Simulation summary

| compound | symmetry | method | remark | electrons' part of the Pockels coefficient (r41) [pm/V] |
|---|---|---|---|---|
| half-Heusler LiMgBi | F-43m | r²SCAN and r²SCAN+rVV10 | signs depend on the cell's orientation | 3.27 |